W2AgRh (Pmm2) was studied in PET-OMat-S (machine-learned potential) (remark: without LO-TO splitting), where its highest optical phonon frequency at Γ equals 210 cm⁻¹.